Computed values

intermetallic Mg3Zn2Ga (Cmmm, no. 65); r2SCAN; L*: 90; color coordinate a*: 7; CIELAB yellow-blue coordinate b*: 3; C* (CIELAB color): 7